Calculations on MgNb (Cmme) with r2SCAN meta-GGA yield a conventional cell volume (Z = 12) of 474.2 Å³.
Calculations on spinel ZnGa2O4 (Fd-3m) with BEEF-vdW yield a conventional cell volume of 611.0 Å³ and a number of atoms in the cell of 56.
Calculations on C14H14F2N2OZn (P-1) with r2SCAN+D3(BJ) yield a cell volume V (68 atoms) of 628.2 Å³.
Calculations on Au6 Cu5 Si1 (Immm) with r2SCAN meta-GGA yield a cell volume V of 352.6 Å³ and a number of atoms in the cell of 24.
With r2SCAN meta-GGA, we obtain for Ba3 Ge1 O5 (P-43m) a conventional cell volume (9 atoms) of 172.8 Å³.
With DFT (PBE), we obtain for Al1 In1 N1 Sb1 (R3m) a unit cell volume (hexagonal axes) of 267.2 Å³ and a number of formula units Z of 3.
Calculations on Ga2 Pd2 Sc1 Zn1 (P-3m1) with r2SCAN+D3(BJ) yield a unit-cell volume of 93.96 Å³, a number of atoms in the cell of 6 and a volume per atom of 15.66 Å³.
Calculations on Sr2Cu (I4/mcm) with r2SCAN meta-GGA yield a volume of the conventional unit cell of 426.6 Å³ and a number of atoms in the cell of 12.